Computed values

| Formula | Space group | Theory | Result |
|---|---|---|---|
| Ge(NH₂)₂ | Pbcn | r2SCAN+rVV10 | volume of the unit cell 264.0 Å³; number of formula units Z 4 |
| TaNb | R-3m | DFT-PBEsol | unit-cell volume (hexagonal axes) 326.5 Å³; number of formula units Z 9 |
| SrMg4 | I4/m | SevenNet-l3i5 (machine-learned potential) | unit cell volume 283.0 Å³; number of formula units Z 2 |
| FeRh4Si2 | R-3m | OFR2 | unit cell volume (hexagonal axes, 21 atoms) 283.5 Å³ |
| SrPbTeO₆ | P312 | hybrid DFT (HSE06) | unit cell volume (Z = 1) 136.9 Å³; volume per atom 15.21 Å³ |
| Mg4Ag4Bi3Sb | I4mm | PET-OMAD-S (machine-learned potential) | unit cell volume (Z = 2) 543.4 Å³ |
| LaBiO₂Se | P2₁/m | DFT (r2SCAN) | unit cell volume (Z = 2) 211.9 Å³; volume per atom 21.19 Å³ |
| TiMoN | Fdd2 | DFT-PBEsol | cell volume V 283.3 Å³; number of formula units Z 8 |
| Cd2Ta2O7 | Fd-3m | optPBE-vdW | unit cell volume 1167 Å³; number of atoms in the cell 88; volume per atom 13.26 Å³ |
| RuAgCu2 | P4/mmm | DFT-PBEsol | volume of the unit cell 52.98 Å³; number of atoms in the cell 4 |
| EuCu₄P₃ | P4/mmm | DFT (r2SCAN) | volume of the conventional unit cell 119.4 Å³; number of formula units Z 1 |
| Li₃CuS₂ | Ibam | DFT (r2SCAN) | unit cell volume 384.2 Å³; number of atoms in the cell 24; volume per atom 16.01 Å³ |
| BN | P-6m2 | rev-vdW-DF2 | cell volume V (Z = 2) 35.65 Å³ |
| TeSO6 | P21 | r2SCAN+D4 | conventional cell volume 201.0 Å³; number of formula units Z 2 |
| Hf₄Ti₃C₃N₄ | I4mm | DFT-PBE | unit cell volume 315.5 Å³; number of formula units Z 2 |
| Na₃In₂AlTe₆ | I-42d | r2SCAN+rVV10 | unit-cell volume 1716 Å³; number of formula units Z 4; volume per atom 35.75 Å³ |